Computed values

| crystal | symmetry | system | theory | remark | result | measured |
|---|---|---|---|---|---|---|
| Y-Ti-Zn compound Y$_{5}$TiZn$_{6}$ | Immm | - | DFT-HSE06 | doubtful: it includes the strain energy of another functional's geometry | formation energy -0.30 eV per atom | - |
| CuPt-ordered InGaP2 | R3m | - | DFT-r2SCAN | - | isochoric specific heat at 298 K 0.360 J/(g K) | - |
| NaNpBr$_{4}$ (sodium neptunium bromide) | Imma | - | DFT-HSE06 | - | computed band gap 3.13 eV | - |
| rhombohedral Ca1 O6 Pb1 Sr1 Zr1 | R3 | -1.6% [1-100] uniaxial strain | DFT-PBEsol | - | static dielectric constant 21.2 | - |
| TlAcI (thallium actinium iodide) | R-3m | - | r²SCAN+SOC | - | r2SCAN gap with the coupling 0.39 eV | - |
| Ba$_{2}$OTe | P4/nmm | 300 K | r²SCAN+rVV10 | - | median speed (heat carriers along the worst direction) 1.3 km/s; median lifetime (heat carriers along the worst direction) 11 ps | - |
| ordered ZrCuGe$_{0.5}$Si$_{0.5}$As | P-4m2 | - | DFT-r2SCAN | - | quadrupole coupling size (As) 72.5 MHz; highest NQR line (As) 36.2 MHz | - |
| CaPd$_{4}$B (calcium palladium boride) | Pnma | - | DFT-r2SCAN | - | plasma frequency 3.43 eV; rms Fermi velocity 5.03 ×10⁵ m/s; resistivity times mean free path 22.5 ×10⁻¹⁶ Ω m²; lowest plasma frequency 2.91 eV; highest plasma frequency 4.10 eV; resistivity times mean free path along best axis 16.4 ×10⁻¹⁶ Ω m² | - |
| CdLuNO | Pmma | - | SevenNet-l3i5 (machine-learned potential) | - | volume 15.7 Å³ per atom | - |
| GaSb (gallium antimonide) | - | applied [001]–[110] shear of +2.4% | DFT-PBEsol | - | lowest optical phonon at the zone centre (negative if imaginary) 217.6 cm⁻¹; mean lattice thermal conductivity at 300 K 31.30 W/(m K); mean lattice thermal conductivity at 300 K with a single isotope of each element 32.11 W/(m K) | unstrained GaSb (cubic, F-43m): thermal conductivity 0.33 W/(cm K) (300 K) |
| Ni-Au compound NiAu$_{6}$ | C2/m | - | DFT-r2SCAN | - | states at the Fermi level per eV per atom of its element (Ni 3d) 1.48; states at the Fermi level per eV per atom of its element (Au 5d) 0.094 | - |
| Ba$_{5}$Y$_{8}$Co$_{4}$O$_{21}$ (barium yttrium cobalt oxide) | I4/m | - | DFT-HSE06 | - | computed band gap 3.51 eV | - |